Computed values

r²SCAN+rVV10 run on triclinic C28H36N2O4S2 (P-1) finished: unit cell volume = 615.6 Å³, number of formula units Z = 1
vdW-DF-cx run on orthorhombic germanium(II) selenide finished: unit cell volume = 179.5 Å³, number of atoms in the cell = 8, volume per atom = 22.44 Å³
r²SCAN run on Au2Al (Pnma) finished: unit cell volume (Z = 4) = 203.5 Å³, volume per atom = 16.96 Å³
GGA-PBE run on rhombohedral Ge2SSe (R-3m) finished: unit cell volume (hexagonal axes) = 256.2 Å³, number of formula units Z = 3